DFT results

According to r2SCAN with HSE06 band edges, lithium at the zinc position in zinc antimonate [P4₂/mnm] (remark: further charges may be stable) has a (0/−1) defect level above the top of the valence band of 0.57 eV and a (0/−1) defect level below the bottom of the conduction band of 2.19 eV.
According to HSE, arsenic at the selenium position in Al₂BiSe₄ [P4/nnc] has a (+1/0) defect level above the top of the valence band of 0.65 eV, a (+1/0) defect level below the bottom of the conduction band of 2.37 eV, a (0/−1) defect level above the top of the valence band of 0.84 eV and a (0/−1) defect level below the bottom of the conduction band of 2.18 eV.
According to DD-RSH-CAM, the hydrogen interstitial in Mg₂N₃Ta [C2/m] has a (+1/0) defect level above the top of the valence band of 2.39 eV and a (+1/0) defect level below the bottom of the conduction band of 0.00 eV.
According to DD-RSH-CAM, O vacancy in HoTaO4 [C2/c] (site 8f at 0.24 0.47 0.21) (remark: 4f levels left out) has a (−1/−2) defect level above the top of the valence band of 6.61 eV.
According to r2SCAN+rVV10 with HSE06 band edges, interstitial Se in Cd3ZnSe4 [P-43m] has a (+1/0) defect level above the top of the valence band of 0.36 eV and a (+1/0) defect level below the bottom of the conduction band of 1.34 eV.
According to r2SCAN with HSE06 band edges, Li on Zn's site in stannite Cu2ZnGeSe4 [I-42m] has a (0/−1) defect level above the top of the valence band of 0.04 eV and a (0/−1) defect level below the bottom of the conduction band of 0.76 eV.
According to r2SCAN with HSE06 band edges, a missing gallium atom in Ga₂Ge₂O₈Sr [P2₁/c] (4e Wyckoff site, (x, y, z) = (0.43, 0.08, 0.73)) (remark: further charges may be stable) has a (+2/+1) defect level above the top of the valence band of 1.17 eV, a (+2/+1) defect level below the bottom of the conduction band of 3.98 eV, a (+1/0) defect level above the top of the valence band of 2.07 eV, a (+1/0) defect level below the bottom of the conduction band of 3.08 eV, a (0/−1) defect level above the top of the valence band of 2.17 eV and a (0/−1) defect level below the bottom of the conduction band of 2.98 eV.
According to r2SCAN with HSE06 band edges, the hydrogen interstitial in β-magnesium molybdate has a (+1/0) defect level above the top of the valence band of 3.62 eV, a (+1/0) defect level below the bottom of the conduction band of 1.57 eV, a (0/−1) defect level above the top of the valence band of 4.74 eV and a (0/−1) defect level below the bottom of the conduction band of 0.46 eV.
According to HSE, niobium at the silicon position in glassy N₁₈.₁₈O₄₅.₄₅Si₃₆.₃₆ (mean value for the sites sampled) (remark: this method failed its lab check in oxides; a learned potential made the glass; HSE06 spreads holes too much in silica) has a (+1/0) defect level above the top of the valence band of 2.23 eV, a (+1/0) defect level below the bottom of the conduction band of 3.22 eV, a (0/−1) defect level above the top of the valence band of 4.13 eV and a (0/−1) defect level below the bottom of the conduction band of 1.33 eV.
At the HSE level, Ga on Hf's site next to Y on Hf's site in HfZrO4 [Pc] (an ordered alloy) shows a (−1/−2) defect level above the top of the valence band of 1.09 eV and a (−1/−2) defect level below the bottom of the conduction band of 4.50 eV.
At the PBE0 level, manganese at the aluminum position in aluminium nitride shows a (+2/+1) defect level above the top of the valence band of 1.08 eV, a (+1/0) defect level above the top of the valence band of 1.69 eV and a (0/−1) defect level above the top of the valence band of 2.67 eV. When AlN (P63mc) is measured, the defect level above the valence band is 2.6 eV (for Mn, deep acceptor, photoionization absorption bands).
At the DD-RSH-CAM level, an oxygen self-interstitial in zinc diselenite [Pbcn] (remark: further charges may be stable) shows a (0/−2) defect level above the top of the valence band of 3.06 eV and a (0/−2) defect level below the bottom of the conduction band of 2.56 eV.
According to HSE, interstitial Ca in amorphous SiO2 (mean over sites) (remark: this method failed its lab check; a learned potential made the glass; HSE06 spreads holes too much in silica) has a (+2/+1) defect level above the top of the valence band of 5.39 eV, a (+2/+1) defect level below the bottom of the conduction band of 2.10 eV, a (+1/0) defect level above the top of the valence band of 4.52 eV, a (+1/0) defect level below the bottom of the conduction band of 2.97 eV, a (+2/0) defect level above the top of the valence band of 4.96 eV and a (+2/0) defect level below the bottom of the conduction band of 2.54 eV.
According to HSE, nitrogen at the oxygen position in BaCa₂MgO₈Si₂ [P3̄] (6g site at (0.12, 0.35, 0.68)) has a (+1/0) defect level above the top of the valence band of 1.23 eV, a (+1/0) defect level below the bottom of the conduction band of 5.70 eV, a (0/−1) defect level above the top of the valence band of 2.50 eV and a (0/−1) defect level below the bottom of the conduction band of 4.43 eV.
According to HSE, Al on Si's site next to Ga on Si's site in diamond cubic Si [Fd-3m] has a (0/−1) defect level above the top of the valence band of 0.48 eV, a (0/−1) defect level below the bottom of the conduction band of 0.66 eV, a (−1/−2) defect level above the top of the valence band of 0.95 eV and a (−1/−2) defect level below the bottom of the conduction band of 0.19 eV.
According to HSE, V on In's site in InAlP2 [I-42d] has a (0/−1) defect level above the top of the valence band of 1.75 eV and a (0/−1) defect level below the bottom of the conduction band of 0.60 eV.
According to DD-RSH-CAM, a missing fluorine atom in AgF₄NaZn [Imma] (Wyck. 8i, x/a = 0.23, y/b = 0.25, z/c = 0.04) has a (+1/−1) defect level above the top of the valence band of 6.14 eV and a (+1/−1) defect level below the bottom of the conduction band of 1.29 eV.
At the HSE level, sulfur at the nitrogen position in gamma-trigermanium tetranitride shows a (+1/−1) defect level above the top of the valence band of 3.00 eV and a (+1/−1) defect level below the bottom of the conduction band of 0.44 eV.
According to DD-RSH-CAM, a missing phosphorus atom in AlP₃Si [Pnma] (Wyckoff position 8d at (0.11, 0.06, 0.61)) has a (+1/0) defect level above the top of the valence band of 0.48 eV, a (+1/0) defect level below the bottom of the conduction band of 0.31 eV, a (0/−1) defect level above the top of the valence band of 0.78 eV and a (0/−1) defect level below the bottom of the conduction band of 0.01 eV.
At the r2SCAN with HSE06 band edges level, interstitial Cd in HgCdO2 [C2/m] (remark: further charges may be stable; The perfect crystal gains by a distortion that a defect or a carrier set off in the larger supercell, so it is probably unstable at 0 K, and these numbers are for the undistorted form) shows a (+2/+1) defect level above the top of the valence band of 0.98 eV and a (+2/+1) defect level below the bottom of the conduction band of 0.96 eV.
At the HSE level, fluorine at the oxygen position in Ba₂CaO₆U [C2/m] (Wyck. 4i, x/a = 0.27, y/b = 0, z/c = 0.19) shows a (+1/0) defect level above the top of the valence band of 2.58 eV and a (+1/0) defect level below the bottom of the conduction band of 1.54 eV.
At the r2SCAN with HSE06 band edges level, beryllium at the boron position in BCl₂KO₃Zn₂ [R32] (remark: further charges may be stable) shows a (0/−1) defect level above the top of the valence band of 2.09 eV and a (0/−1) defect level below the bottom of the conduction band of 3.50 eV.
At the HSE level, nickel at the bismuth position in AgBiCl₂S [Cmcm] (remark: further charges may be stable) shows a (−1/−2) defect level above the top of the valence band of 1.41 eV and a (−1/−2) defect level below the bottom of the conduction band of 0.55 eV.
At the r2SCAN with HSE06 band edges level, Ta on In's site in bixbyite In2O3 [Ia-3] (site 24d at 0.28 0 0.25) (remark: further charges may be stable; Its formation energy is below zero at every Fermi level, so either the crystal takes up this defect in bulk, or a competing phase that would limit it isn't listed) shows a (+2/+1) defect level above the top of the valence band of 2.50 eV, a (+2/+1) defect level below the bottom of the conduction band of 0.10 eV and a (+1/0) defect level below the bottom of the conduction band of 0.03 eV.